Calculated properties

With HSE12, we obtain for FeInMn$_{2}$ in F$\bar{4}$3m (remark: not the ground state; doubtful) a lowest optical phonon frequency at Γ (imaginary shown as negative) of 135.0 cm⁻¹. Calculations on BaSSe$_{2}$ in P$\bar{4}$2$_{1}$m (-3% [100] uniaxial strain, lateral dimensions fixed) with PET-OMat-S (machine-learned potential) yield a lowest optical phonon frequency at Γ (imaginary shown as negative) of 58.20 cm⁻¹. Calculations on ordered CsBaAs$_{0.5}$Sb$_{0.5}$ in P4mm with PET-OMAD-S (machine-learned potential) yield a lowest optical phonon frequency at Γ (imaginary shown as negative) of 13.10 cm⁻¹. With HSE06, we obtain for AlCu$_{2}$Si in Fm$\bar{3}$m a lowest optical phonon frequency at Γ (imaginary shown as negative) of 75.73 cm⁻¹.